{"compound": "Zr-Pd compound Zr3Pd", "space_group": "Cmcm, No. 63", "method": "r2SCAN", "N_4d(EF) of Zr in states/(eV·Zr atom)": 1.07, "N_4d(EF) of Pd in states/(eV·Pd atom)": 0.20}
{"compound": "Sr-Ca-Pd-Pt compound Sr2CaPd7Pt2", "space_group": "R-3m, No. 166", "method": "r2SCAN", "N_4d(EF) of Sr in states/(eV·Sr atom)": 0.15, "N_3d(EF) of Ca in states/(eV·Ca atom)": 0.12, "N_4d(EF) of Pd in states/(eV·Pd atom)": 0.84, "N_5d(EF) of Pt in states/(eV·Pt atom)": 1.18}
{"compound": "barium europium zinc sulfide BaEuZnS3", "space_group": "Cmcm, No. 63", "method": "r2SCAN+rVV10", "N_5d(EF) of Ba in states/(eV·Ba atom)": 0.034, "N_5d(EF) of Eu in states/(eV·Eu atom)": 0.025, "N_4f(EF) of Eu in states/(eV·Eu atom)": 1.10, "N_3d(EF) of Zn in states/(eV·Zn atom)": 0.001, "N_3p(EF) of S in states/(eV·S atom)": 0.010}
{"compound": "Ag-Au-Al compound Ag2Au5Al2", "space_group": "C2/m, No. 12", "method": "r2SCAN", "N_4d(EF) of Ag in states/(eV·Ag atom)": 0.055, "N_5d(EF) of Au in states/(eV·Au atom)": 0.083, "N_3p(EF) of Al in states/(eV·Al atom)": 0.45}
{"compound": "Ni-Cu-Zn compound Ni2CuZn6", "space_group": "P-3m1, No. 164", "method": "r2SCAN", "N_3d(EF) of Ni in states/(eV·Ni atom)": 0.59, "N_3d(EF) of Cu in states/(eV·Cu atom)": 0.10, "N_3d(EF) of Zn in states/(eV·Zn atom)": 0.008}
{"compound": "Sr-Pd-Zn compound Sr6PdZn5", "space_group": "Cmmm, No. 65", "method": "r2SCAN", "N_4d(EF) of Sr in states/(eV·Sr atom)": 0.86, "N_4d(EF) of Pd in states/(eV·Pd atom)": 0.17, "N_3d(EF) of Zn in states/(eV·Zn atom)": 0.006}
{"compound": "barium scandium tin selenide Ba2ScSnSe5", "space_group": "Cmc2_1, No. 36", "method": "r2SCAN+rVV10", "N_5d(EF) of Ba in states/(eV·Ba atom)": 0.069, "N_3d(EF) of Sc in states/(eV·Sc atom)": 0.22, "N_5s(EF) of Sn in states/(eV·Sn atom)": 0.79, "N_5p(EF) of Sn in states/(eV·Sn atom)": 0.18, "N_4p(EF) of Se in states/(eV·Se atom)": 0.31}
{"compound": "Ti-Pd-Bi compound TiPd12Bi3", "space_group": "P4/mmm, No. 123", "method": "r2SCAN", "N_3d(EF) of Ti in states/(eV·Ti atom)": 1.20, "N_4d(EF) of Pd in states/(eV·Pd atom)": 0.50, "N_6s(EF) of Bi in states/(eV·Bi atom)": 0.054, "N_6p(EF) of Bi in states/(eV·Bi atom)": 1.05}